{"compound": "Ta3Be2", "space_group": "P4/mbm", "method": "DFT (r2SCAN)", "remark": "metallic, and in good metals electrons carry most of the heat", "longitudinal sound velocity v_L [km s⁻¹]": 5.13, "shear sound velocity [km s⁻¹]": 2.94, "Debye sound velocity v_D [km s⁻¹]": 3.27, "θ_D [K]": 403, "minimal lattice thermal conductivity (k_min) [W/m·K]": 1.1}
{"compound": "HgxZn1−xS (x = 0.375)/germanium on Ge(110)", "method": "HSE06 with spin–orbit coupling", "remark": "this method failed a lab check: barrier for electrons", "band offset CBM(Ge) − CBM(Hg0.375Zn0.625S) [eV]": 0.440}
{"compound": "PdRhTe", "space_group": "Pnma, no. 62", "method": "DFT (r2SCAN)", "R(450 nm) [%]": 50, "R(550 nm) [%]": 56, "R(633 nm) [%]": 57, "R(650 nm) [%]": 57}
{"compound": "monoclinic ZrO2", "space_group": "P21/c", "system": "Ga on Zr's site next to interstitial F", "method": "hybrid DFT (HSE06)", "remark": "shallow levels aren't counted", "lower limit of the stable charge-state range [e]": -2}